Simulation summary

cubic PdLiH3 (Pm-3m); DFT (r2SCAN); magnetic moment per formula unit: 0.00 μB
rhombohedral Li3NaCs8Ge12As4 (R3); hybrid DFT (HSE06); magnetic moment per formula unit: 0.00 μB
hexagonal Sr7Cl2F12 (P-6); DFT (r2SCAN); magnetic moment per formula unit: 0.00 μB
monoclinic ThPt2Se4 (Cc); r²SCAN+rVV10; magnetic moment per formula unit: 0.00 μB
La2Si2O7 (C2/m); DFT (r2SCAN); magnetic moment per formula unit: 0.00 μB
tetragonal BeCaSi (I41md); DFT (r2SCAN); magnetic moment per formula unit: 0.00 μB
monoclinic RuNb2MgSe6 (C2/m); DFT (r2SCAN); magnetic moment per formula unit: 0.00 μB
CaPd2Sn (Fm-3m); DFT (PBEsol); magnetic moment per formula unit: 0.00 μB